Calculated properties

At the DFT-r2SCAN level, calcite-type ScBO3 in R-3c (substrate: sapphire(0001)) shows an epitaxial strain on sapphire(0001) (best simple lattice match) of 0.10 %, a misfit strain for the best symmetry-preserving match to sapphire(0001) of 0.10 %, a misfit strain for the best simple symmetry-preserving match to sapphire(0001) of 0.10 % and a minimal coincident interface area (MCIA) with sapphire(0001) within 2% strain of 20 Å².